First-principles data

C15 NaPt2 (Fd-3m) by phonons alone in PBEsol, at 300 K → mean free path of electrons at 300 K 12.5 nm
Al2Ga2Sr (I4/mmm, tetragonal) by phonons alone in PBEsol, at 300 K → mean free path of electrons at 300 K 10.2 nm
La3Nb2N6 (I4/mmm) by phonons alone in r2SCAN, at 300 K → mean free path of electrons at 300 K 6.7 nm
WGe2 (I4/mmm) by phonons alone in r2SCAN, at 300 K → mean free path of electrons at 300 K 14.9 nm
BeSiZr (I41md, tetragonal) by phonons alone in PBEsol, at 300 K → mean free path of electrons at 300 K 57.0 nm
BeCuPd2 (Fm-3m, cubic) by phonons alone in PBEsol, at 300 K → mean free path of electrons at 300 K 37.1 nm
Ca2CdPd3 (R-3m, rhombohedral) by phonons alone in PBEsol, at 300 K → mean free path of electrons at 300 K 18.8 nm
BeMgPt2 (P4/mmm, tetragonal) by phonons alone in PBEsol, at 300 K → mean free path of electrons at 300 K 30.8 nm
CISc2 (P63/mmc, hexagonal) by phonons alone in r2SCAN, at 300 K → mean free path of electrons at 300 K 3.2 nm
Ca2H6Ir (Fm-3m, cubic) by phonons alone in PBEsol, at 300 K → mean free path of electrons at 300 K 13.9 nm
AuNa2 (I4/mcm, tetragonal) by phonons alone in PBEsol, at 300 K → mean free path of electrons at 300 K 33.3 nm
LiCu3Zn2 (P-3m1) by phonons alone in PBEsol, at 300 K → mean free path of electrons at 300 K 14.0 nm
ordered Hf0.5Ti0.5Os (P4/mmm, tetragonal) by phonons alone in PBEsol, at 300 K → mean free path of electrons at 300 K 59.6 nm
1T-CS2Ta2 by phonons alone in PBEsol, at 300 K → mean free path of electrons at 300 K 4.9 nm
CaGa2 (Imma) by phonons alone in PBEsol, at 300 K → mean free path of electrons at 300 K 9.1 nm
BaAu2H (P-6m2) by phonons alone in r2SCAN, at 300 K → mean free path of electrons at 300 K 17.6 nm
Bi2Ca (Cmcm, orthorhombic) by phonons alone in PBEsol, at 300 K → mean free path of electrons at 300 K 7.9 nm
Cs2PtHgCd (Immm) by phonons alone in PBEsol, at 300 K → mean free path of electrons at 300 K 10.3 nm
CaYS2 (R-3m) by phonons alone in PBEsol, at 300 K → mean free path of electrons at 300 K 8.5 nm
AlB2-type TiB2 (P6/mmm) by phonons alone in PBEsol, at 300 K → mean free path of electrons at 300 K 41.3 nm
NPbY3 (Pm-3m, cubic) by phonons alone in PBEsol, at 300 K → mean free path of electrons at 300 K 4.2 nm
HfSiTe (P4/nmm, tetragonal) by phonons alone in PBEsol, at 300 K → mean free path of electrons at 300 K 19.6 nm
AlO2Pt (R-3m, rhombohedral) by phonons alone in PBEsol, at 300 K → mean free path of electrons at 300 K 42.7 nm
AgAuLi2 (Fm-3m, cubic) by phonons alone in r2SCAN, at 300 K → mean free path of electrons at 300 K 13.8 nm